Calculated properties

AgBeAlTe3 [Cc] by a search for surface states (r2SCAN+rVV10) -> calculated part of the gap that surface states fill 0.06 eV, calculated reach of filled surface states into the gap 0.00 eV, calculated reach of empty surface states into the gap 0.06 eV